DFT results

rev-vdW-DF2 predicts that tetragonal ZrScAu₂ (P4mm, no. 99) (remark: doubtful: it includes the strain energy of another functional's geometry) has an excess enthalpy over a mechanical mixture of P4/nmm ZrAu and P4/nmm ScAu of 39.92 meV/atom.